Simulation summary

Task: estimate the r2SCAN+D3(BJ) result for ZrNb2MoS8 (No. 8).
Answer: volume of the conventional unit cell (24 atoms) 473.8 Å³

Task: estimate the PET-OMat-S (machine-learned potential) result for Ti4C2SbTe (No. 187).
Answer: unit cell volume (Z = 1) 121.1 Å³